Q: What does PET-OMat-S (machine-learned potential) give for SnO$_2$ (P6$_2$22)?
A: The unit cell volume (9 atoms) is 208.3 Å³.

Task: estimate the PET-MAD-S 1.6 (machine-learned potential) result for tetragonal AgInS$_2$.
Answer: conventional cell volume 393.9 Å³ and number of atoms in the cell 16

Task: estimate the PET-OMat-S (machine-learned potential) result for Ni$_4$SiGe (P-6m2).
Answer: unit cell volume 68.39 Å³ and number of formula units Z 1

Q: What does PBEsol give for Ta2MoSi2 (P4/mbm)?
A: The cell volume V is 150.2 Å³ and the number of formula units Z is 2.